Calculations on MgMn5Ti(PO4)6 [P1] with r2SCAN+U shifted to the HSE06 gap yield a RI (long-wavelength limit) of 1.79, an electronic contribution to the dielectric constant of 3.19, a refractive index at 589 nm of 1.87, a birefringence in the long-wavelength limit of 0.115, a Δn(589 nm) of 0.200 and an E_onset (direct absorption, α = 1/μm) of 2.58 eV.
With r2SCAN+U shifted to the HSE06 gap, we obtain for triclinic Ni6O7 [No. 2] a RI (long-wavelength limit) of 2.56, an electronic contribution to the dielectric constant of 6.55, a refractive index at 589 nm of 3.20, a birefringence in the long-wavelength limit of 0.476, a Δn(589 nm) of 1.192 and an E_onset (direct absorption, α = 1/μm) of 1.98 eV.
With r2SCAN shifted to the HSE06 gap, we obtain for Cd2PdPuO6 [C2/m] a RI (long-wavelength limit) of 2.46, an electronic contribution to the dielectric constant of 6.06, a refractive index at 589 nm of 3.10, a birefringence in the long-wavelength limit of 0.267, a Δn(589 nm) of 1.062 and an E_onset (direct absorption, α = 1/μm) of 2.04 eV.
With r2SCAN+rVV10 shifted to the HSE06 gap, we obtain for orthorhombic Cs4AtCl3 [No. 65] a RI (long-wavelength limit) of 1.65, an electronic contribution to the dielectric constant of 2.71, a refractive index at 589 nm of 1.67, a birefringence in the long-wavelength limit of 0.004, a Δn(589 nm) of 0.005 and a Vd of 33.
With r2SCAN shifted to the HSE06 gap, we obtain for orthorhombic MgCd3O4 [No. 47] a RI (long-wavelength limit) of 2.13, an electronic contribution to the dielectric constant of 4.55, a refractive index at 589 nm of 2.24, a birefringence in the long-wavelength limit of 0.036, a Δn(589 nm) of 0.056 and an E_onset (direct absorption, α = 1/μm) of 2.77 eV.
Calculations on monoclinic C13H13ClN2O3 [No. 4] with r2SCAN+rVV10 shifted to the HSE06 gap yield a RI (long-wavelength limit) of 1.77, an electronic contribution to the dielectric constant of 3.13, a refractive index at 589 nm of 1.82, a birefringence in the long-wavelength limit of 0.242, a Δn(589 nm) of 0.282 and a Vd of 18.
With r2SCAN shifted to the HSE06 gap, we obtain for tetragonal Cd2SnSiP4 [No. 82] a RI (long-wavelength limit) of 3.09, an electronic contribution to the dielectric constant of 9.54, a refractive index at 589 nm of 3.66, a birefringence in the long-wavelength limit of 0.004, a Δn(589 nm) of 0.026 and an E_onset (direct absorption, α = 1/μm) of 2.06 eV.
With r2SCAN+U+rVV10 shifted to the HSE06 gap, we obtain for triclinic C14H18N2Ni2O14 [No. 2] a RI (long-wavelength limit) of 1.72, an electronic contribution to the dielectric constant of 2.95, a refractive index at 589 nm of 1.75, a birefringence in the long-wavelength limit of 0.130, a Δn(589 nm) of 0.147 and a Vd of 28.
With r2SCAN shifted to the HSE06 gap, we obtain for trigonal BaThV2O8 [No. 164] a RI (long-wavelength limit) of 1.87, an electronic contribution to the dielectric constant of 3.50, a refractive index at 589 nm of 1.91, a birefringence in the long-wavelength limit of 0.081, a Δn(589 nm) of 0.081 and a Vd of 28.
With r2SCAN+rVV10 shifted to the HSE06 gap, we obtain for Cs3AlTe3 [P21/c] a RI (long-wavelength limit) of 2.12, an electronic contribution to the dielectric constant of 4.50, a refractive index at 589 nm of 2.25, a birefringence in the long-wavelength limit of 0.048, a Δn(589 nm) of 0.061 and a Vd of 12.
Calculations on triclinic RbCuI2Br6 [No. 2] with r2SCAN+rVV10 shifted to the HSE06 gap yield a RI (long-wavelength limit) of 3.18, an electronic contribution to the dielectric constant of 10.1, a refractive index at 589 nm of 1.79, a birefringence in the long-wavelength limit of 2.503, a Δn(589 nm) of 1.994 and an E_onset (direct absorption, α = 1/μm) of 0.88 eV.
With r2SCAN shifted to the HSE06 gap, we obtain for monoclinic Li3ScNp2Se6 [No. 12] a RI (long-wavelength limit) of 2.65, an electronic contribution to the dielectric constant of 7.02, a refractive index at 589 nm of 3.04, a birefringence in the long-wavelength limit of 0.415, a Δn(589 nm) of 0.686 and an E_onset (direct absorption, α = 1/μm) of 1.69 eV.
Calculations on monoclinic Ba2YMoO6 [No. 14] with r2SCAN+U shifted to the HSE06 gap yield a RI (long-wavelength limit) of 2.25, an electronic contribution to the dielectric constant of 5.07, a refractive index at 589 nm of 1.71, a birefringence in the long-wavelength limit of 0.033, a Δn(589 nm) of 0.502 and an E_onset (direct absorption, α = 1/μm) of 1.76 eV.
Calculations on rhombohedral CsZnP3O9 [No. 146] with r2SCAN shifted to the HSE06 gap yield a RI (long-wavelength limit) of 1.54, an electronic contribution to the dielectric constant of 2.36, a refractive index at 589 nm of 1.55, a birefringence in the long-wavelength limit of 0.015, a Δn(589 nm) of 0.015 and a Vd of 77.
With r2SCAN+rVV10 shifted to the HSE06 gap, we obtain for triclinic C7H6O4 [No. 2] a RI (long-wavelength limit) of 1.81, an electronic contribution to the dielectric constant of 3.26, a refractive index at 589 nm of 1.87, a birefringence in the long-wavelength limit of 0.465, a Δn(589 nm) of 0.534 and a Vd of 15.
Calculations on hexagonal NaV(NH3)O3 [No. 173] with r2SCAN shifted to the HSE06 gap yield a RI (long-wavelength limit) of 1.76, an electronic contribution to the dielectric constant of 3.11, a refractive index at 589 nm of 1.80, a birefringence in the long-wavelength limit of 0.253, a Δn(589 nm) of 0.275 and a Vd of 32.
With r2SCAN+rVV10 shifted to the HSE06 gap, we obtain for orthorhombic Bi(SH)S [No. 62] a RI (long-wavelength limit) of 2.91, an electronic contribution to the dielectric constant of 8.49, a refractive index at 589 nm of 3.26, a birefringence in the long-wavelength limit of 0.340, a Δn(589 nm) of 0.485 and an E_onset (direct absorption, α = 1/μm) of 2.84 eV.
With r2SCAN shifted to the HSE06 gap, we obtain for Rb5Li6B11O22 [C2] a RI (long-wavelength limit) of 1.54, an electronic contribution to the dielectric constant of 2.38, a refractive index at 589 nm of 1.55, a birefringence in the long-wavelength limit of 0.024, a Δn(589 nm) of 0.025 and a Vd of 76.
With r2SCAN+rVV10 shifted to the HSE06 gap, we obtain for triclinic C8H6N6O5 [No. 2] a RI (long-wavelength limit) of 1.81, an electronic contribution to the dielectric constant of 3.27, a refractive index at 589 nm of 1.87, a birefringence in the long-wavelength limit of 0.414, a Δn(589 nm) of 0.474 and a Vd of 17.
Calculations on M-antimony(III) oxyfluoride with r2SCAN+rVV10 shifted to the HSE06 gap yield a RI (long-wavelength limit) of 1.95, an electronic contribution to the dielectric constant of 3.79, a refractive index at 589 nm of 2.00, a birefringence in the long-wavelength limit of 0.071, a Δn(589 nm) of 0.081 and a Vd of 26.
Calculations on triclinic C5H6N6S4 [No. 2] with r2SCAN+rVV10 shifted to the HSE06 gap yield a RI (long-wavelength limit) of 1.97, an electronic contribution to the dielectric constant of 3.88, a refractive index at 589 nm of 2.04, a birefringence in the long-wavelength limit of 0.456, a Δn(589 nm) of 0.525 and a Vd of 19.
With r2SCAN shifted to the HSE06 gap, we obtain for monoclinic CuPaBO5 [No. 15] a RI (long-wavelength limit) of 2.05, an electronic contribution to the dielectric constant of 4.22, a refractive index at 589 nm of 2.10, a birefringence in the long-wavelength limit of 0.129, a Δn(589 nm) of 0.142 and a Vd of 30.
Calculations on orthorhombic Cu4Ge3SiO12 [No. 25] with r2SCAN+rVV10 shifted to the HSE06 gap yield a RI (long-wavelength limit) of 1.84, an electronic contribution to the dielectric constant of 3.40, a refractive index at 589 nm of 1.88, a birefringence in the long-wavelength limit of 0.136, a Δn(589 nm) of 0.154 and a Vd of 29.
Calculations on K2NiF4-type Sr2HfO4 with r2SCAN shifted to the HSE06 gap yield a RI (long-wavelength limit) of 1.89, an electronic contribution to the dielectric constant of 3.58, a refractive index at 589 nm of 1.92, a birefringence in the long-wavelength limit of 0.033, a Δn(589 nm) of 0.034 and a Vd of 42.
Calculations on orthorhombic Hg2AsCl [No. 51] with r2SCAN+rVV10 shifted to the HSE06 gap yield a RI (long-wavelength limit) of 2.89, an electronic contribution to the dielectric constant of 8.34, a refractive index at 589 nm of 3.52, a birefringence in the long-wavelength limit of 0.870, a Δn(589 nm) of 1.739 and an E_onset (direct absorption, α = 1/μm) of 1.40 eV.
With r2SCAN+U shifted to the HSE06 gap, we obtain for cubic Fr2UI6 [No. 225] a RI (long-wavelength limit) of 1.92, an electronic contribution to the dielectric constant of 3.70, a refractive index at 589 nm of 2.00, an E_onset (direct absorption, α = 1/μm) of 2.75 eV, a calculated excess of the optical onset over the energy gap of 0.14 eV and an E_onset (direct absorption, α = 10/μm) of 4.24 eV.
With r2SCAN+rVV10 shifted to the HSE06 gap, we obtain for monoclinic CaReO4I [No. 12] a RI (long-wavelength limit) of 1.87, an electronic contribution to the dielectric constant of 3.48, a refractive index at 589 nm of 1.95, a birefringence in the long-wavelength limit of 0.015, a Δn(589 nm) of 0.021 and a Vd of 9.9.
With r2SCAN shifted to the HSE06 gap, we obtain for rhombohedral RuIrF6 [No. 148] a RI (long-wavelength limit) of 2.10, an electronic contribution to the dielectric constant of 4.42, a refractive index at 589 nm of 2.34, a birefringence in the long-wavelength limit of 0.057, a Δn(589 nm) of 0.076 and an E_onset (direct absorption, α = 1/μm) of 2.49 eV.
Calculations on tetragonal Na4PoSe [No. 123] with r2SCAN shifted to the HSE06 gap with spin–orbit coupling yield a RI (long-wavelength limit) of 2.10, an electronic contribution to the dielectric constant of 4.41, a refractive index at 589 nm of 2.31, a birefringence in the long-wavelength limit of 0.022, a Δn(589 nm) of 0.112 and an E_onset (direct absorption, α = 1/μm) of 1.76 eV.
With r2SCAN+rVV10 shifted to the HSE06 gap, we obtain for tetragonal ErAgTe2 [No. 113] a RI (long-wavelength limit) of 3.08, an electronic contribution to the dielectric constant of 9.50, a refractive index at 589 nm of 3.74, a birefringence in the long-wavelength limit of 0.088, a Δn(589 nm) of 0.052 and an E_onset (direct absorption, α = 1/μm) of 1.95 eV.
With r2SCAN+rVV10 shifted to the HSE06 gap, we obtain for FrAcSe2 [R-3m] a RI (long-wavelength limit) of 2.18, an electronic contribution to the dielectric constant of 4.74, a refractive index at 589 nm of 2.29, a birefringence in the long-wavelength limit of 0.056, a Δn(589 nm) of 0.071 and a Vd of 13.
Calculations on SrSiO3 [Pna21] with r2SCAN shifted to the HSE06 gap yield a RI (long-wavelength limit) of 1.55, an electronic contribution to the dielectric constant of 2.39, a refractive index at 589 nm of 1.56, a birefringence in the long-wavelength limit of 0.027, a Δn(589 nm) of 0.028 and a Vd of 65. Experiment gives SrSiO3 (monoclinic) a refractive index of 1.599 (at 589 nm, smaller of two listed indices).